DFT results

| Formula | Symmetry | Theory | Result |
|---|---|---|---|
| kesterite Ag2ZnSiSe4 | - | MACE-MPA-0 (machine-learned potential) | cell volume 398.8 Å³; number of atoms in the cell 16; volume per atom 24.93 Å³ |
| AgAl3 | Pmmn | MACE-MPA-0 (machine-learned potential) | cell volume (8 atoms) 133.0 Å³ |
| HfNb2WP4 | Pmm2 | r2SCAN | cell volume 128.0 Å³; number of formula units Z 1 |
| Nb2TaIrO8 | Imm2 | r2SCAN | cell volume 278.6 Å³; number of atoms in the cell 24 |
| BaNa4Y4 | I4/mmm | PBEsol | cell volume (18 atoms) 611.4 Å³ |
| In6NP4As | R3 | r2SCAN+D3(BJ)-ATM | cell volume (hexagonal axes, 36 atoms) 857.4 Å³ |
| FeNbTe2 | P2_1/c | r2SCAN+rVV10 | cell volume (16 atoms) 380.8 Å³; volume per atom 23.80 Å³ |
| Pb2MgSe3 | P-3m1 | PBEsol | cell volume 154.4 Å³; number of formula units Z 1; volume per atom 25.73 Å³ |
| YTlSSe | P-6m2 | optB88-vdW | cell volume 221.8 Å³; number of formula units Z 2 |
| Zr2NiAl8 | P4/mmm | r2SCAN | cell volume (11 atoms) 180.8 Å³ |
| NbTiGe | I4/mmm | HSE06 | cell volume (Z = 4) 194.4 Å³; volume per atom 16.20 Å³ |
| Sc2ZrAgCu2Al3 | Amm2 | r2SCAN | cell volume 311.8 Å³; number of formula units Z 2 |
| La2Au2S5O | P1 | SevenNet-l3i5+D3(BJ) (machine-learned potential) | cell volume 220.2 Å³; number of atoms in the cell 10 |
| Si2N2O | Cmc2_1 | vdW-DF | cell volume (20 atoms) 243.2 Å³ |
| AlTi4W5 | P4/mmm | HSE06 | cell volume (10 atoms) 157.4 Å³ |
| BaCaSnF8 | Cm | PET-MAD-S 1.6 (machine-learned potential) | cell volume 351.9 Å³; number of formula units Z 2; volume per atom 16.00 Å³ |
| LuGaO3 | P6_3/mmc | LAK | cell volume 122.7 Å³; number of atoms in the cell 10 |
| InNbRuS5 | I-4 | r2SCAN+rVV10 | cell volume (Z = 16) 2568 Å³ |
| CdMgO2 | P63/mmc | r2SCANh | cell volume 125.4 Å³; number of formula units Z 2 |
| LiSrBi | P4/nmm | r2SCAN | cell volume (6 atoms) 176.3 Å³; volume per atom 29.38 Å³ |
| Ca2NbSnO6 | P4/mmm | LDA | cell volume 127.0 Å³; number of formula units Z 1 |
| ZnTe | F-43m | optB88-vdW | cell volume (Z = 4) 234.4 Å³ |
| TiWMoAl | F-43m | PET-OMat-S (machine-learned potential) | cell volume 251.1 Å³; number of formula units Z 4 |
| Fe2B | I4/mcm | PET-OMat-S (machine-learned potential) | cell volume 108.3 Å³; number of formula units Z 4; volume per atom 9.028 Å³ |